Compound, Space group, Case, Functional, Calculated band gap [eV], lab value
Tl3MoF6, "R-3m, No. 166", -, HSE06 hybrid DFT, 1.8, -
Ta2AlC MAX phase, "P6_3/mmc, No. 194", -, HSE06 hybrid DFT, 0.0, "band gap = 0 eV (211 MAX phase, a metal, no gap)"
Ba2YF8, "C2/m, No. 12", -, r2SCAN meta-GGA, 0.0, -
Li2CaPuF8, "I-4, No. 82", -, HSE06 hybrid DFT, 4.1, -
NiPtSi2, "Pmn2_1, No. 31", -, HSE06 hybrid DFT, 0.0, -
CaPd3V4O12, "R-3, No. 148", -, HSE06 hybrid DFT, 1.2, -
ordered AlP0.5Sb0.5, "Fdd2, No. 43", I-42d configuration, HSE06 hybrid DFT, 1.8, -
CoPtAuAgSn4, "Cm, No. 8", -, HISS, 0.0, -